Simulation summary

* Ca<sub>4</sub>AsPO (I4mm, No. 107): r2SCAN static relative permittivity 23.3
* HoSI (Pmmn, No. 59): r2SCAN and r2SCAN+rVV10 static relative permittivity 9.1
* PbHfO<sub>3</sub> (Pbam, No. 55): r2SCANh static relative permittivity 93.8; vs experiment: static permittivity = 390 (300 K, at 100 kHz)
* SrPbF<sub>6</sub> (R-3, No. 148), +2.25% shear, axes [1-100] and [11-20]: r2SCAN (remark: doubtful: the cells may differ in a second way, such as a distortion that only some of them made, so their differences needn't come from the stated change) static relative permittivity 4.9
* CdMg3ZnS2Te3 (Cm), -0.8% biaxial strain in the (001) plane: PBEsol (remark: doubtful) static relative permittivity 9.2
* half-Heusler LiCdAs (F-43m, No. 216): r2SCAN static relative permittivity 19.3
* SrSi6N8 (Imm2): r2SCAN static relative permittivity 12.8
* CaO<sub>2</sub> (Pna2<sub>1</sub>, No. 33): r2SCAN static relative permittivity 8.8